Crystal	Space group	Method	Result
intermetallic MoRu9	P-6m2	PET-OMat-S (machine-learned potential)	unit cell volume 139.6 Å³; number of formula units Z 1
PbHg3S4 (lead mercury sulfide)	P-43m	HISS	volume of the conventional unit cell 221.0 Å³; number of atoms in the cell 8